Calculated properties

Formula & Symmetry & Theory & Volume of the conventional unit cell (12 atoms) [Å³] \\
\hline
HfTaMoC3 & P-3m1, no. 164 & r²SCAN & 135.4 \\